| Crystal | Space group | System | Theory | Remark | Result |
|---|---|---|---|---|---|
| Tl<sub>5</sub>S<sub>2</sub>I | I4/mcm | - | r2SCAN+rVV10 | - | mean Bader basin volume (Tl) 29.6 Å³; mean Bader basin volume (S) 27.8 Å³; mean Bader basin volume (I) 40.9 Å³ |
| LaZrNi<sub>10</sub> | Pmmm | - | r²SCAN | - | nearest neighbours (Ni–Ni) 2.34 Å; nearest neighbours (Zr–Ni) 2.68 Å; nearest neighbours (La–Ni) 2.85 Å |
| Ba<sub>3</sub>Bi<sub>2</sub>F<sub>12</sub> | P1 | - | HSE | - | calculated least direct gap 6.77 eV; calculated band gap with spin-orbit coupling 5.73 eV; calculated least direct gap with spin-orbit coupling 5.76 eV |
| Ba<sub>2</sub>NiPdZn<sub>6</sub> | Fm-3m | - | r²SCAN | - | interband ε2 (0.5 eV) 32; interband ε2 (0.75 eV) 31; interband ε2 (1 eV) 6.4; interband ε2 (1.25 eV) 5.1; interband ε2 (1.5 eV) 11; interband ε2 (2 eV) 14 |
| CoHF<sub>3</sub> | P2<sub>1</sub>/c | - | r2SCAN+U+rVV10 | - | energy above hull 35 meV/atom; density 3.75 g/cm³ |
| orthorhombic LiC (101) deposited on chalcopyrite AgInTe<sub>2</sub> (110) | - | - | r2SCAN+rVV10 with HSE06 band edges | - | valence offset (film less substrate) -2.69 eV; conduction offset (film less substrate) 1.16 eV |
| Mg<sub>5</sub>Au<sub>6</sub>Ga | Immm | - | r²SCAN | - | calculated band gap with spin-orbit coupling 0.00 eV |
| cubic NaCl (100)/monoclinic Y<sub>2</sub>Si<sub>2</sub>O<sub>7</sub> (110) interface | - | - | r2SCAN+rVV10 | - | work of separation 0.568 J/m²; shortest distance across 2.28 Å; interface dipole -0.585 eV |
| Al<sub>3</sub>PAs<sub>2</sub> | P3m1 | - | PET-OMAD-S (machine-learned potential) | - | volume 22.0 Å³/atom |
| TiWAl | I4mm | - | SevenNet-l3i5 (machine-learned potential) | doubtful: it relaxed to a cell whose proportions differ from the given one's by over 8% | bulk modulus 146 GPa |
| MgZr<sub>3</sub>N | Pm-3m | - | GGA-PBEsol | - | lowest optical phonon at the zone centre (negative if imaginary) 175.1 cm⁻¹ |
| Sr6Pt2Pd | P-31m | - | GGA-PBEsol | - | lowest optical phonon at the zone centre (negative if imaginary) 48.35 cm⁻¹ |
| LaAuTe<sub>2</sub> | R-3m | - | r²SCAN | - | formation energy -0.92 eV/atom |
| Hg<sub>4</sub>ZnSeTe<sub>4</sub> | Cm | - | PET-MAD-S 1.6 (machine-learned potential) | - | bulk modulus 42 GPa |
| Bi2InS4 | Pbam | - | r²SCAN | - | permittivity at 633 nm (ε1) 10; permittivity at 633 nm (ε2) 2.1 |
| WPt<sub>9</sub>In<sub>2</sub> | P4/mmm | neutral vacancy on the platinum sublattice (V<sub>Pt</sub>) (site 2 of 4), supercell size: 24 atoms | TASK | - | density of states within about 0.4 eV of the Fermi level 0.439 states/eV per atom |
| Y<sub>5</sub>As<sub>4</sub>S | I4/m | - | r²SCAN | - | elastic constant (C11) 184 GPa; elastic constant (C12) 41.6 GPa; elastic constant (C13) 27.4 GPa; elastic constant (C33) 202 GPa; elastic constant (C44) 45.9 GPa; elastic constant (C66) 59.7 GPa |
| Mg2(NO3)(OH)3 | P21 | - | r2SCAN+rVV10 | - | volume 9.7 Å³/atom |
| HfZr<sub>2</sub>In | P4/mmm | - | r²SCAN | - | elastic constant (C11) 153 GPa; elastic constant (C12) 75.6 GPa; elastic constant (C13) 79.5 GPa; elastic constant (C33) 153 GPa; elastic constant (C44) 82.4 GPa; elastic constant (C66) 72.3 GPa |
| CuNiF<sub>6</sub> | R-3 | - | r2SCAN+U | - | nearest neighbours (Cu–F) 1.88 Å; nearest neighbours (Ni–F) 1.89 Å |
| GaAlO3 | R32 | N on O's site, site 9e at 0.71 0 0.5 | r2SCAN with HSE06 band edges | further charges may be stable | zero phonon line (electron capture at charge 0) 3.41 eV; relaxation energy (electron capture at charge 0) 1.33 eV; mean phonon energy (electron capture at charge 0) 68 meV; lower bound on the Huang Rhys factor (electron capture at charge 0) 19.7; classical barrier to nonradiative capture (electron capture at charge 0) 0.81 eV; emission peak if radiative (electron capture at charge 0) 2.08 eV |
| monoclinic Ga<sub>2</sub>O<sub>3</sub> (100) deposited on spinel ZnRh<sub>2</sub>O<sub>4</sub> (100) | - | - | r2SCAN+rVV10 with HSE06 band edges | - | valence offset (film less substrate) -1.27 eV; conduction offset (film less substrate) -0.04 eV |
| Ag<sub>2</sub>SiF<sub>6</sub> | C2/m | holes in the valence band | r2SCAN+SOC | The holes are so heavy that they may hop rather than move in bands, which the calculation assumes | highest power factor over relaxation time (300 K) 8.4 ×10¹⁰ W/(m K² s); highest power factor over relaxation time (600 K) 8.3 ×10¹⁰ W/(m K² s); highest power factor over relaxation time (900 K) 7.3 ×10¹⁰ W/(m K² s) |
| SrSn<sub>3</sub>S<sub>4</sub> | Pm | - | r2SCAN and r2SCAN+rVV10 | signs depend on the cell's orientation | electrons' part of the Pockels coefficient (r33) 0.52 pm/V; electrons' part of the Pockels coefficient (r62) -0.87 pm/V; electrons' part of the Pockels coefficient (r23) -0.39 pm/V; electrons' part of the Pockels coefficient (r11) -0.71 pm/V; electrons' part of the Pockels coefficient (r31) -0.83 pm/V; electrons' part of the Pockels coefficient (r53) -0.76 pm/V |